Compound; Symmetry; Functional; Result
hexagonal La3Mg3Ni2Zn; P-62m, #189; r²SCAN; "conventional cell volume 208.0 Å³; number of formula units Z 1; volume per atom 23.11 Å³"
MgCdAs4; F222; r2SCAN+rVV10; "unit cell volume 585.4 Å³; number of formula units Z 4"
cubic Y3SbSe3; I4132, #214; r2SCAN+rVV10; "unit cell volume 1643 Å³; number of atoms in the cell 56"
Cs2WO2S2; C2/c; r2SCAN+rVV10+SOC; unit cell volume (28 atoms) 774.3 Å³
triclinic (AsH3)(H2S)3(As4S4)4; P1, #1; r2SCAN+rVV10; cell volume V (Z = 1) 1013 Å³
BaNd2CoO5; Immm; rigid-ion Morse (force field); "cell volume 271.7 Å³; number of atoms in the cell 18"
Sc2MgZn; P4/mmm; r²SCAN; "conventional cell volume 83.72 Å³; number of formula units Z 1"
Al3V3N8; P-6; GGA-PBEsol; "unit cell volume (14 atoms) 173.7 Å³; volume per atom 12.41 Å³"
cubic NiLi; Pm-3m, #221; GGA-PBEsol; "volume of the conventional unit cell 21.29 Å³; number of formula units Z 1"
trigonal La6Ag2Zn; P-3m1, #164; GGA-PBEsol; "unit cell volume (Z = 1) 258.0 Å³; volume per atom 28.67 Å³"
monoclinic Mg5CdSe6; C2/m, #12; r²SCAN; "unit cell volume (24 atoms) 501.2 Å³; volume per atom 20.88 Å³"
tetragonal Ir2VO7; P4/nmm, #129; r2SCAN+rVV10; "unit cell volume (Z = 2) 240.8 Å³; volume per atom 12.04 Å³"
rhombohedral CdMgC2S6; R-3, #148; PET-OMat-S (machine-learned potential); "unit cell volume (hexagonal axes, 30 atoms) 593.9 Å³; volume per atom 19.80 Å³"
L10 MnIr; P4/mmm, #123; r²SCAN; volume of the unit cell (Z = 1) 27.10 Å³
CaSc2Pt3; P4/mmm; r²SCAN; "unit cell volume 113.1 Å³; number of formula units Z 1"
CrB-type nickel monoboride; -; MACE-MPA-0 (machine-learned potential); "cell volume (Z = 4) 63.52 Å³; volume per atom 7.940 Å³"